crystal, space group, functional, result
C2F2InO6Rb5, "Pm, No. 6", r2SCAN meta-GGA, unit-cell volume (16 atoms) 300.2 Å³; volume per atom 18.76 Å³
AlIn3N4, "C2/m, No. 12", GGA-PBE, unit-cell volume 190.9 Å³; number of formula units Z 2
Hg12Mg, "Im-3, No. 204", GGA-PBEsol, unit-cell volume (26 atoms) 598.3 Å³; volume per atom 23.01 Å³
Pb2Tl, "P6/mmm, No. 191", revPBE, unit-cell volume 98.98 Å³; number of atoms in the cell 3
I6Na2Pd, "I4/mmm, No. 139", GGA-PBE, unit-cell volume (Z = 2) 677.5 Å³
NiSiZr2, "Pmmn, No. 59", PET-MAD-S 1.6 (machine-learned potential), unit-cell volume 140.1 Å³; number of formula units Z 2
Cd8Te3Se4S, Cm, Stillinger-Weber (force field), unit-cell volume (32 atoms) 945.7 Å³
Fe2CoAl, P4/nmm, r2SCAN meta-GGA, unit-cell volume 93.92 Å³; number of formula units Z 2
C3ScW2, "P63/mmc, No. 194", GGA-PBEsol, unit-cell volume 127.1 Å³; number of atoms in the cell 12; volume per atom 10.59 Å³
Ba2Si12Th5, "P6/mmm, No. 191", r2SCAN+rVV10, unit-cell volume 439.3 Å³; number of atoms in the cell 19
Se4SnZr, "P-4m2, No. 115", GGA-PBE, unit-cell volume 157.1 Å³; number of formula units Z 1
Pd3Sn, R-3m, AM05, "unit-cell volume (hexagonal axes, Z = 3) 188.0 Å³"